Sc2NiRh in P4/mmm, No. 123 by DFT-r2SCAN => intraband plasma frequency 5.68 eV, rms band velocity at the Fermi level 6.10 ×10⁵ m/s, λ × ρ_0 9.55 ×10⁻¹⁶ Ω m², ω_p,min 4.86 eV, maximum plasma energy ħω_p 6.05 eV, ρλ product along the best axis 8.48 ×10⁻¹⁶ Ω m²
BaPt2Zn2 in I4/mmm by DFT-r2SCAN => intraband plasma frequency 4.23 eV, rms band velocity at the Fermi level 6.50 ×10⁵ m/s, λ × ρ_0 19.3 ×10⁻¹⁶ Ω m², ω_p,min 3.85 eV, maximum plasma energy ħω_p 4.40 eV, ρλ product along the best axis 18.2 ×10⁻¹⁶ Ω m²
Ir5Zn in P4/mmm by DFT-r2SCAN => intraband plasma frequency 7.10 eV, rms band velocity at the Fermi level 5.51 ×10⁵ m/s, λ × ρ_0 5.85 ×10⁻¹⁶ Ω m², ω_p,min 5.39 eV, maximum plasma energy ħω_p 7.82 eV, ρλ product along the best axis 4.88 ×10⁻¹⁶ Ω m²
BaY2Zn6 in P6/mmm by DFT-r2SCAN => intraband plasma frequency 4.13 eV, rms band velocity at the Fermi level 4.94 ×10⁵ m/s, λ × ρ_0 15.5 ×10⁻¹⁶ Ω m², ω_p,min 3.86 eV, maximum plasma energy ħω_p 4.62 eV, ρλ product along the best axis 11.2 ×10⁻¹⁶ Ω m²
NiZnGa in Pmmm, No. 47 by DFT-r2SCAN => intraband plasma frequency 6.42 eV, rms band velocity at the Fermi level 8.13 ×10⁵ m/s, λ × ρ_0 10.4 ×10⁻¹⁶ Ω m², ω_p,min 5.63 eV, maximum plasma energy ħω_p 6.94 eV, ρλ product along the best axis 9.41 ×10⁻¹⁶ Ω m²
Ge11Si18P3 in P1, No. 1 by DFT-r2SCAN => intraband plasma frequency 1.62 eV, rms band velocity at the Fermi level 3.16 ×10⁵ m/s, λ × ρ_0 63.2 ×10⁻¹⁶ Ω m², ω_p,min 1.35 eV, maximum plasma energy ħω_p 1.88 eV, ρλ product along the best axis 50.3 ×10⁻¹⁶ Ω m²
Sr2Pt6GaB in R-3m, No. 166 by DFT-r2SCAN => intraband plasma frequency 3.60 eV, rms band velocity at the Fermi level 5.22 ×10⁵ m/s, λ × ρ_0 21.0 ×10⁻¹⁶ Ω m², ω_p,min 2.90 eV, maximum plasma energy ħω_p 3.90 eV, ρλ product along the best axis 18.7 ×10⁻¹⁶ Ω m²
LaMgAu2Zn in I-4m2 by DFT-r2SCAN => intraband plasma frequency 5.37 eV, rms band velocity at the Fermi level 6.45 ×10⁵ m/s, λ × ρ_0 11.4 ×10⁻¹⁶ Ω m², ω_p,min 5.18 eV, maximum plasma energy ħω_p 5.46 eV, ρλ product along the best axis 10.8 ×10⁻¹⁶ Ω m²
Ti6NiAl2 in P-62m, No. 189 by DFT-r2SCAN => intraband plasma frequency 3.42 eV, rms band velocity at the Fermi level 2.79 ×10⁵ m/s, λ × ρ_0 12.3 ×10⁻¹⁶ Ω m², ω_p,min 1.56 eV, maximum plasma energy ħω_p 5.50 eV, ρλ product along the best axis 5.01 ×10⁻¹⁶ Ω m²
Fe2Pt in I4_1/amd, No. 141 by DFT-r2SCAN => intraband plasma frequency 5.18 eV, rms band velocity at the Fermi level 4.63 ×10⁵ m/s, λ × ρ_0 11.8 ×10⁻¹⁶ Ω m², ω_p,min 4.44 eV, maximum plasma energy ħω_p 5.51 eV, ρλ product along the best axis 9.94 ×10⁻¹⁶ Ω m²
MnNiGe in P-62m by DFT-r2SCAN => intraband plasma frequency 3.48 eV, rms band velocity at the Fermi level 3.54 ×10⁵ m/s, λ × ρ_0 16.3 ×10⁻¹⁶ Ω m², ω_p,min 3.40 eV, maximum plasma energy ħω_p 3.65 eV, ρλ product along the best axis 14.5 ×10⁻¹⁶ Ω m²